According to HSE06+SOC, valence-band holes in GaMoO₄F (P4/nmm, #129) has an absolute Seebeck coefficient S(T = 600 K) at doping level N = 1e+18 cm⁻³ of 706 uV/K, an absolute Seebeck coefficient S(T = 600 K) at doping level N = 1e+19 cm⁻³ of 508 uV/K, an absolute Seebeck coefficient S(T = 600 K) at doping level N = 1e+20 cm⁻³ of 314 uV/K and an absolute Seebeck coefficient S(T = 600 K) at doping level N = 1e+21 cm⁻³ of 150 uV/K.
At the HSE06+SOC level, conduction-band electrons in ScSeS (P1̄, #2) shows an absolute Seebeck coefficient S(T = 600 K) at doping level N = 1e+18 cm⁻³ of -708 uV/K, an absolute Seebeck coefficient S(T = 600 K) at doping level N = 1e+19 cm⁻³ of -510 uV/K, an absolute Seebeck coefficient S(T = 600 K) at doping level N = 1e+20 cm⁻³ of -312 uV/K and an absolute Seebeck coefficient S(T = 600 K) at doping level N = 1e+21 cm⁻³ of -110 uV/K.
At the r²SCAN+SOC level, conduction-band electrons in Ca(HSeO₃)₂·H₂O (P1̄, #2) shows an absolute Seebeck coefficient S(T = 600 K) at doping level N = 1e+18 cm⁻³ of -672 uV/K, an absolute Seebeck coefficient S(T = 600 K) at doping level N = 1e+19 cm⁻³ of -473 uV/K, an absolute Seebeck coefficient S(T = 600 K) at doping level N = 1e+20 cm⁻³ of -277 uV/K and an absolute Seebeck coefficient S(T = 600 K) at doping level N = 1e+21 cm⁻³ of -92 uV/K.
At the r²SCAN+SOC level, valence-band holes in KPrS₂ (R3̄m, #166) shows an absolute Seebeck coefficient S(T = 600 K) at doping level N = 1e+18 cm⁻³ of 669 uV/K, an absolute Seebeck coefficient S(T = 600 K) at doping level N = 1e+19 cm⁻³ of 472 uV/K, an absolute Seebeck coefficient S(T = 600 K) at doping level N = 1e+20 cm⁻³ of 286 uV/K and an absolute Seebeck coefficient S(T = 600 K) at doping level N = 1e+21 cm⁻³ of 152 uV/K.
At the r²SCAN+SOC level, valence-band holes in Mg₂CdZn₂S₅ (I4̄m2, #119) shows an absolute Seebeck coefficient S(T = 600 K) at doping level N = 1e+18 cm⁻³ of 729 uV/K, an absolute Seebeck coefficient S(T = 600 K) at doping level N = 1e+19 cm⁻³ of 530 uV/K, an absolute Seebeck coefficient S(T = 600 K) at doping level N = 1e+20 cm⁻³ of 334 uV/K and an absolute Seebeck coefficient S(T = 600 K) at doping level N = 1e+21 cm⁻³ of 151 uV/K.
According to r²SCAN+SOC, conduction-band electrons in MgTa₂O₆ (P321, #150) has an absolute Seebeck coefficient S(T = 600 K) at doping level N = 1e+18 cm⁻³ of -732 uV/K, an absolute Seebeck coefficient S(T = 600 K) at doping level N = 1e+19 cm⁻³ of -534 uV/K, an absolute Seebeck coefficient S(T = 600 K) at doping level N = 1e+20 cm⁻³ of -336 uV/K and an absolute Seebeck coefficient S(T = 600 K) at doping level N = 1e+21 cm⁻³ of -147 uV/K.
According to HSE06+SOC, valence-band holes in Li(NH₃)I (Cmc2₁, #36) has an absolute Seebeck coefficient S(T = 600 K) at doping level N = 1e+18 cm⁻³ of 706 uV/K, an absolute Seebeck coefficient S(T = 600 K) at doping level N = 1e+19 cm⁻³ of 508 uV/K, an absolute Seebeck coefficient S(T = 600 K) at doping level N = 1e+20 cm⁻³ of 313 uV/K and an absolute Seebeck coefficient S(T = 600 K) at doping level N = 1e+21 cm⁻³ of 140 uV/K.
At the HSE06+SOC level, electrons in SrYCuSe2S (Cmcm) shows an absolute Seebeck coefficient S(T = 600 K) at doping level N = 1e+18 cm⁻³ of -506 uV/K, an absolute Seebeck coefficient S(T = 600 K) at doping level N = 1e+19 cm⁻³ of -311 uV/K and an absolute Seebeck coefficient S(T = 600 K) at doping level N = 1e+20 cm⁻³ of -134 uV/K.
According to r²SCAN+SOC, holes in Zn5TeSe4 (I-4m2) has an absolute Seebeck coefficient S(T = 600 K) at doping level N = 1e+18 cm⁻³ of 582 uV/K, an absolute Seebeck coefficient S(T = 600 K) at doping level N = 1e+19 cm⁻³ of 388 uV/K, an absolute Seebeck coefficient S(T = 600 K) at doping level N = 1e+20 cm⁻³ of 223 uV/K and an absolute Seebeck coefficient S(T = 600 K) at doping level N = 1e+21 cm⁻³ of 102 uV/K.
According to HSE06+SOC, conduction-band electrons in La₂MgO₄ (Cmce, #64) has an absolute Seebeck coefficient S(T = 600 K) at doping level N = 1e+18 cm⁻³ of -570 uV/K, an absolute Seebeck coefficient S(T = 600 K) at doping level N = 1e+19 cm⁻³ of -373 uV/K, an absolute Seebeck coefficient S(T = 600 K) at doping level N = 1e+20 cm⁻³ of -184 uV/K and an absolute Seebeck coefficient S(T = 600 K) at doping level N = 1e+21 cm⁻³ of -48 uV/K.
At the r²SCAN+SOC level, electrons in Zn2SnGeP4 (I-4) shows an absolute Seebeck coefficient S(T = 600 K) at doping level N = 1e+18 cm⁻³ of -572 uV/K, an absolute Seebeck coefficient S(T = 600 K) at doping level N = 1e+19 cm⁻³ of -380 uV/K, an absolute Seebeck coefficient S(T = 600 K) at doping level N = 1e+20 cm⁻³ of -221 uV/K and an absolute Seebeck coefficient S(T = 600 K) at doping level N = 1e+21 cm⁻³ of -111 uV/K.
At the HSE06+SOC level, conduction-band electrons in monoclinic InSe shows an absolute Seebeck coefficient S(T = 600 K) at doping level N = 1e+18 cm⁻³ of -530 uV/K, an absolute Seebeck coefficient S(T = 600 K) at doping level N = 1e+19 cm⁻³ of -336 uV/K, an absolute Seebeck coefficient S(T = 600 K) at doping level N = 1e+20 cm⁻³ of -170 uV/K and an absolute Seebeck coefficient S(T = 600 K) at doping level N = 1e+21 cm⁻³ of -87 uV/K.
According to r²SCAN+SOC, valence-band holes in Ca₂SnO₄ (Cmce, #64) has an absolute Seebeck coefficient S(T = 600 K) at doping level N = 1e+18 cm⁻³ of 859 uV/K, an absolute Seebeck coefficient S(T = 600 K) at doping level N = 1e+19 cm⁻³ of 660 uV/K, an absolute Seebeck coefficient S(T = 600 K) at doping level N = 1e+20 cm⁻³ of 462 uV/K and an absolute Seebeck coefficient S(T = 600 K) at doping level N = 1e+21 cm⁻³ of 266 uV/K.
At the HSE06+SOC level, valence-band holes in Ag₃TaTe₄ (P4̄3m, #215) shows an absolute Seebeck coefficient S(T = 600 K) at doping level N = 1e+18 cm⁻³ of 576 uV/K, an absolute Seebeck coefficient S(T = 600 K) at doping level N = 1e+19 cm⁻³ of 379 uV/K, an absolute Seebeck coefficient S(T = 600 K) at doping level N = 1e+20 cm⁻³ of 198 uV/K and an absolute Seebeck coefficient S(T = 600 K) at doping level N = 1e+21 cm⁻³ of 73 uV/K.
According to r²SCAN+SOC, electrons in Rb2PtI6 (Fm-3m) (remark: The undoped crystal's own electrons and holes change the coefficient by 10 μV/K or more up to 10¹⁹ per cm³ at 600 K and up to 10¹⁹ at 900 K, and the second set's often at heavier doping and lower temperature too. Those values hang on the gap, and on giving electrons and holes the same relaxation time. r2SCAN usually makes a gap too narrow. HSE06 gives these bands a gap of 0.91 eV) has an absolute Seebeck coefficient S(T = 600 K) at doping level N = 1e+18 cm⁻³ of -279 uV/K, an absolute Seebeck coefficient S(T = 600 K) at doping level N = 1e+19 cm⁻³ of -334 uV/K, an absolute Seebeck coefficient S(T = 600 K) at doping level N = 1e+20 cm⁻³ of -167 uV/K and an absolute Seebeck coefficient S(T = 600 K) at doping level N = 1e+21 cm⁻³ of -44 uV/K.
At the r²SCAN+SOC level, valence-band holes in Rh₂MoO₆ (P4₂/mnm, #136) (remark: The undoped crystal's own electrons and holes change the coefficient by 10 μV/K or more up to 10²¹ per cm³ at 300 K, up to 10²¹ at 600 K and up to 10²¹ at 900 K, and the second set's often at heavier doping and lower temperature too. Those values, of which some even have their sign reversed, hang on the overlap, and on giving electrons and holes the same relaxation time. r2SCAN can close a real gap. HSE06 gives these bands a gap of 0.63 eV) shows an absolute Seebeck coefficient S(T = 600 K) at doping level N = 1e+18 cm⁻³ of -6 uV/K, an absolute Seebeck coefficient S(T = 600 K) at doping level N = 1e+19 cm⁻³ of -6 uV/K, an absolute Seebeck coefficient S(T = 600 K) at doping level N = 1e+20 cm⁻³ of -3 uV/K and an absolute Seebeck coefficient S(T = 600 K) at doping level N = 1e+21 cm⁻³ of 18 uV/K.